DFT-r2SCAN run on hexagonal KO2Tl (No. 194) finished: density = 7.28 g/cm³, energy above competing phases = -128 meV/atom, cohesive energy = 3.33 eV/atom